DFT results

RbYTe2 (space group P63/mmc); r2SCAN+rVV10 and r2SCAN; electron Frohlich coupling: 1.56; electron polaron binding: 34 meV; electron polaron mass: 0.70 m_e
triclinic BaSc2(P2O7)2 (space group P-1, #2); r²SCAN; electron Frohlich coupling: 11.2; hole Frohlich coupling: 11.8; mean longitudinal polar phonon: 56 meV
Zn(AsF6)F (space group Imma); r²SCAN; electron Frohlich coupling: 5.35; electron polaron binding: 224 meV; electron polaron mass: 3.5 m_e; hole Frohlich coupling: 10.2; mean longitudinal polar phonon: 39 meV
chalcopyrite MgSiP2 (space group I-42d); r²SCAN; electron Frohlich coupling: 0.287; electron polaron binding: 16 meV; electron polaron mass: 0.37 m_e; hole Frohlich coupling: 0.326; hole polaron binding: 18 meV; hole polaron mass: 0.45 m_e
SbP3O9 (space group Cc); r²SCAN; electron Frohlich coupling: 5.51; hole Frohlich coupling: 12.9; mean longitudinal polar phonon: 55 meV
rhombohedral AgBi2SbO6 (space group R3, #146); r²SCAN; electron Frohlich coupling: 3.16; electron polaron binding: 168 meV; electron polaron mass: 3.1 m_e; hole Frohlich coupling: 5.25; hole polaron binding: 288 meV; mean longitudinal polar phonon: 51 meV
orthorhombic RbSr(BH4)3 (space group Pna2_1, #33); r²SCAN; electron Frohlich coupling: 6.36; mean longitudinal polar phonon: 27 meV
triclinic ordered Na0.5Li0.5BNH5 (space group P-1, #2); r²SCAN; electron Frohlich coupling: 5.00; electron polaron binding: 272 meV; mean longitudinal polar phonon: 51 meV
PbAl2Si2O8 feldspar; r²SCAN; electron Frohlich coupling: 4.77; electron polaron binding: 226 meV; electron polaron mass: 3.8 m_e; hole Frohlich coupling: 17.4; mean longitudinal polar phonon: 44 meV
KSn2Br5 (space group I4/mcm); r2SCAN+rVV10 and r2SCAN; electron Frohlich coupling: 4.74; electron polaron binding: 71 meV; hole Frohlich coupling: 7.30; mean longitudinal polar phonon: 15 meV
tetragonal Ba2MoO5 (space group I4mm, #107); r²SCAN; electron Frohlich coupling: 8.01; mean longitudinal polar phonon: 36 meV
CuPt-ordered Ga0.5Al0.5As (space group R3m, #160); r²SCAN; electron Frohlich coupling: 0.098; electron polaron binding: 4.0 meV; electron polaron mass: 0.094 m_e; hole Frohlich coupling: 0.224; hole polaron binding: 9.1 meV; hole polaron mass: 0.45 m_e
monoclinic Na2B12H12; r²SCAN; electron Frohlich coupling: 2.67; electron polaron binding: 66 meV; electron polaron mass: 0.94 m_e; mean longitudinal polar phonon: 24 meV
monoclinic Ca2Mg2As3 (space group C2/m, #12); r²SCAN; electron Frohlich coupling: 0.914; electron polaron binding: 26 meV; electron polaron mass: 0.60 m_e; hole Frohlich coupling: 0.993; hole polaron binding: 28 meV; hole polaron mass: 0.65 m_e
Na2Cd3(P2O7)2 (space group P-1); r²SCAN; electron Frohlich coupling: 2.67; electron polaron binding: 144 meV; electron polaron mass: 0.81 m_e; hole Frohlich coupling: 8.64; mean longitudinal polar phonon: 52 meV
rhombohedral Ca3Sb2Te2S4 (space group R-3m, #166); r2SCAN+rVV10 and r2SCAN; electron Frohlich coupling: 0.981; electron polaron binding: 25 meV; electron polaron mass: 0.29 m_e; hole Frohlich coupling: 1.87; hole polaron binding: 47 meV; hole polaron mass: 1.4 m_e